{"formula": "LiI7O18", "sg": "No. 143", "xc": "r2SCAN+rVV10", "net magnetization [μB per atom]": 0.00}